Computed values

InGaN2 (space group R3m); GGA-PBE; unit cell volume (hexagonal axes): 168.2 Å³; number of formula units Z: 3; volume per atom: 14.02 Å³
InGaAl2N4 (space group Cm); HSE; unit cell volume: 188.3 Å³; number of formula units Z: 2
Fe2CoNiAl4 (space group P4/mmm); GGA-PBE; unit-cell volume (8 atoms): 94.04 Å³
Cs2CuCdCl6 (space group I4/mmm); r²SCAN+U+rVV10; unit cell volume: 536.6 Å³; number of atoms in the cell: 20
NbLaO3 (space group Pm-3m); r²SCAN; volume of the unit cell: 66.42 Å³; number of atoms in the cell: 5; volume per atom: 13.28 Å³
InGaPAs (space group Pm); GGA-PBEsol; unit cell volume: 191.8 Å³; number of formula units Z: 2
Al2Ag2Se3S (space group C2); GGA-PBEsol; conventional cell volume: 369.3 Å³; number of atoms in the cell: 16; volume per atom: 23.08 Å³
AlScLa2O6 (space group Fm-3m); MACE-MPA-0 (machine-learned potential); volume of the conventional unit cell (40 atoms): 485.2 Å³; volume per atom: 12.13 Å³
ZrSc2S4 (space group Cmmm); rVV10; cell volume: 282.0 Å³; number of atoms in the cell: 14
TlAlO2 (space group Fd-3m); GGA-PBE; unit cell volume: 530.4 Å³; number of atoms in the cell: 32
MoRe2O9 (space group P-3m1); AM05; unit cell volume (12 atoms): 160.8 Å³
TiS (space group P-6m2); GFN1-xTB (tight binding); unit cell volume (Z = 1): 31.43 Å³